Sc6MoO12 (space group R-3, no. 148); DFT (r2SCAN); modulus of rigidity: 80 GPa; elastic modulus (E): 209 GPa
CaLaC (space group C2/m); DFT (r2SCAN); modulus of rigidity: 10 GPa; elastic modulus (E): 26 GPa
Ti5Al2Sn (space group I4/mmm, no. 139); DFT (PBEsol); modulus of rigidity: 64 GPa; elastic modulus (E): 164 GPa
europium (space group Cmme, no. 67); DFT (r2SCAN); modulus of rigidity: 10 GPa; elastic modulus (E): 25 GPa; vs experimental value: Eu (Im-3m): shear modulus = 7.9 GPa; Eu (bcc, Im-3m): Young's modulus = 18.2 GPa
Zr8Al (space group I4/mmm); DFT (r2SCAN); modulus of rigidity: 39.6 GPa; elastic modulus (E): 104 GPa; lateral contraction ratio ν: 0.32; ρ: 6.25 g/cm³; bulk modulus under hydrostatic loading: 94.2 GPa; universal anisotropy index A^U: 0.55
MnPt5Zn6 (space group Cmmm, no. 65); DFT (r2SCAN); modulus of rigidity: 66.4 GPa; elastic modulus (E): 177 GPa; lateral contraction ratio ν: 0.33; ρ: 13.9 g/cm³; bulk modulus under hydrostatic loading: 173 GPa; universal anisotropy index A^U: 0.72
Sc2TiNi3 (space group Immm, no. 71); DFT (r2SCAN); modulus of rigidity: 43.3 GPa; elastic modulus (E): 116 GPa; lateral contraction ratio ν: 0.34; ρ: 5.71 g/cm³; bulk modulus under hydrostatic loading: 123 GPa; universal anisotropy index A^U: 0.90
Cs6AlSb3 (space group P2_1/m, no. 11); r²SCAN+rVV10; modulus of rigidity: 9.2 GPa; elastic modulus (E): 23.0 GPa; lateral contraction ratio ν: 0.25; ρ: 4.54 g/cm³; bulk modulus under hydrostatic loading: 15.2 GPa; universal anisotropy index A^U: 0.23
HfTi2Ge (space group Cmcm, no. 63); DFT (r2SCAN); modulus of rigidity: 73.3 GPa; elastic modulus (E): 185 GPa; lateral contraction ratio ν: 0.26; ρ: 8.14 g/cm³; bulk modulus under hydrostatic loading: 130 GPa; universal anisotropy index A^U: 1.2
YCrB4 (space group Pbam, no. 55); DFT (r2SCAN); modulus of rigidity: 211 GPa; elastic modulus (E): 471 GPa; lateral contraction ratio ν: 0.11; ρ: 5.18 g/cm³; bulk modulus under hydrostatic loading: 202 GPa; universal anisotropy index A^U: 0.06; vs experimental value: density = 5.14 g/cm³ (YCrB4 type)
LaYMn4Ge4 (space group P4/mmm, no. 123); DFT (r2SCAN); modulus of rigidity: 54.3 GPa; elastic modulus (E): 133 GPa; lateral contraction ratio ν: 0.23; ρ: 6.49 g/cm³; bulk modulus under hydrostatic loading: 81.5 GPa; universal anisotropy index A^U: 0.05
HfMo2 (space group Fd-3m, no. 227); DFT (r2SCAN); modulus of rigidity: 71 GPa; elastic modulus (E): 192 GPa